Computed values

## GdNbO4 (C2/c, no. 15)
r2SCAN meta-GGA results
formation enthalpy: -3.41 eV/atom

## Hf2TaSe4Te2 (P3m1, no. 156), V(Se)^{0} (site 3 of 4), periodic cell with 36 atoms
r2SCAN meta-GGA results
near-Fermi-level density of states (DOS, window half-width ≈ 0.4 eV): 0.388 states/eV per atom

## In6Se5 (C2/m, no. 12)
GGA-PBEsol results
avg. NN distance at the In site (5 neighbors): 2.933 Å

## RaNb5O8 (P4/m, no. 83)
r2SCAN meta-GGA results
visible light transmittance of a 10 nm film: 40 %
bandwidth of hyperbolic dispersion: 0.00 eV
interband ε_2 averaged over 800–2500 nm: 4.2

## Cr5Al (Cmmm, no. 65)
r2SCAN meta-GGA results
perceptual lightness L*: 76
a* value: 3
b*: 0.00
chroma (C*_ab): 3

## Gd2Re3Os (P6_3/mmc, no. 194)
r2SCAN meta-GGA results
net magnetic moment μ: 2.26 μB/atom

## Rb3LaI6 (C2/m)
DD-RSH-CAM results
calculated smallest direct gap: 6.080 eV

## Ba2CuCl6 (P21/c)
r2SCAN+rVV10 results
Cu magnetic moment: 0.58 μ_B

## Cs2NiGeBr6 (Fm-3m)
r2SCAN+U+rVV10 results
hull distance: 40 meV atom⁻¹
volumetric mass density: 4.77 g cm⁻³

## a-As19Sb50S31
r2SCAN+rVV10 results
remark: a learned potential made the glass; this method failed its lab check; its conductivities tend to be low
Allen-Feldman thermal conductivity at 300 K: 0.174 W m⁻¹ K⁻¹
D_th at 300 K: 0.125 mm²/s

## AlP3 (R-3m), (11-20) surface, 10.6 Å film
HSE06 hybrid DFT results
calculated smallest direct gap: 0.588 eV

## cubic CsF(100)/cubic CsAu(100) stack
r2SCAN+rVV10 with HSE06 band edges results
valence-band offset (CsF minus CsAu): -4.58 eV
conduction-band offset (CsF minus CsAu): 1.69 eV

## ordered MgSn0.5Si0.5N2 (I-42m, no. 121)
GGA-PBEsol results
median optical transition energy E_med: 6.768 eV

## rhombohedral PtCoO2(0001) on top of triclinic Mg2V2O7(010)
r2SCAN+rVV10 results
shortest interfacial contact distance: 1.97 Å
interfacial dipole shift: -0.313 eV

## Ba4RhSbO8 (Cmmm, no. 65)
r2SCAN meta-GGA results
Sb–O nearest-neighbor distance: 1.99 Å
Rh–O nearest-neighbor distance: 2.08 Å
Ba–O nearest-neighbor distance: 2.60 Å

## AgCrZrS4 (P2/m, no. 10), 300 K
r2SCAN meta-GGA results
a-axis lattice thermal conductivity of a single 100 nm grain: 1.0 W m⁻¹ K⁻¹
single-grain lattice thermal conductivity κ_l (b axis, 100 nm grain): 2.2 W m⁻¹ K⁻¹
lattice thermal conductivity κ_L of an individual 100 nm crystallite along the c axis: 0.43 W m⁻¹ K⁻¹

## Sc4SiSe2 (Cmcm)
r2SCAN meta-GGA results
V_zz at the Si nucleus: 3.24 ×10²¹ V/m²
Si quadrupolar asymmetry parameter η_Q: 0.57
V_zz at the Se nucleus: -3.02 ×10²¹ V/m²
Se quadrupolar asymmetry parameter η_Q: 0.04

## BeCdGe2P4 (I-4, no. 82)
r2SCAN with spin–orbit coupling results
ratio of a-axis electrical conductivity to relaxation time at 600 K without doping: 4e-05 ×10¹⁸ per Ω m s
ratio of a-axis electrical conductivity to relaxation time at 900 K without doping: 0.0048 ×10¹⁸ per Ω m s
intrinsic σ/τ along c at 600 K: 3.3e-05 ×10¹⁸ per Ω m s
intrinsic σ/τ along c at 900 K: 0.0039 ×10¹⁸ per Ω m s

## V3WSe8 (Cm, no. 8)
r2SCAN+rVV10 results
remark: may be too low, without LO-TO splitting
highest phonon frequency ω_max: 354 cm-1

## AlVO4 (C2/m, no. 12)
r2SCAN meta-GGA results
compression modulus: 175 GPa

## Cs2BaTa6O3Br15 (P-31c, no. 163)
r2SCAN+rVV10 results
V_zz at the O nucleus: 2.12 ×10²¹ V/m²
O quadrupolar asymmetry parameter η_Q: 0.14
O quadrupolar coupling constant C_Q (absolute value): 1.31 MHz
highest nuclear quadrupole resonance frequency of oxygen: 0.393 MHz

## CrSbS3 (Pnma, no. 62)
r2SCAN+rVV10 results
Δa/a (%) per 1% ΔV/V: 0.46
percent change in lattice parameter b per 1% change in volume: 0.14
axial strain ε_c (%) at a volume strain of 1%: 0.40

## La2O2Se (P63/mmc)
r2SCAN meta-GGA results
calculated minimum direct band gap: 2.59 eV

## NiCmO3 (Pnma, no. 62)
r2SCAN+U results
calculated band-gap energy (incl. SOC): 0.00 eV